Calculated properties

Task: estimate the DFT-r2SCAN result for ordered Ga0.6Al0.4P in No. 36.
Answer: net spin moment 0.00 μB per atom

Q: What does DFT-r2SCAN give for Hf2Al4C5 in No. 166?
A: The net spin moment is 0.00 μB per atom.

Task: estimate the r2SCAN+rVV10 result for Ga2HfBr6 in No. 162.
Answer: net spin moment 0.00 μB per atom

Q: What does DFT-r2SCAN give for BNTe3 in No. 150?
A: The net spin moment is 0.00 μB per atom.

Task: estimate the DFT (LDA) result for LiPb2O2Cl in No. 8.
Answer: net spin moment 0.00 μB per atom

Task: estimate the DFT-r2SCAN result for LaSc3O6 in No. 176.
Answer: net spin moment 0.00 μB per atom

Q: What does r2SCAN+rVV10 give for Fe2SeS in P4mm?
A: The net spin moment is 0.00 μB per atom.

Q: What does DFT-r2SCAN give for Ca2OsH7 in No. 42?
A: The net spin moment is 0.00 μB per atom.

Task: estimate the DFT-r2SCAN result for ordered Hg0.25Cd0.75Te in No. 121.
Answer: net spin moment 0.00 μB per atom

Task: estimate the DFT-r2SCAN result for RbBeVS4 in No. 82.
Answer: net spin moment 0.00 μB per atom

Task: estimate the r2SCAN+rVV10 result for LaNi2Sb2 in P4/nmm.
Answer: net spin moment 0.00 μB per atom

Q: What does DFT-r2SCAN give for C15 NaAu2?
A: The net spin moment is 0.00 μB per atom.

Task: estimate the DFT-HSE06 result for BaGeTeO6 in No. 149.
Answer: net spin moment 0.00 μB per atom

Task: estimate the r2SCAN+rVV10 result for NaRhZn2P in No. 129.
Answer: net spin moment 0.00 μB per atom

Q: What does DFT-r2SCAN give for LiNiZnGe in No. 216?
A: The net spin moment is 0.00 μB per atom.

Q: What does r2SCAN+D4 give for SeCl4 in No. 217?
A: The net spin moment is 0.00 μB per atom.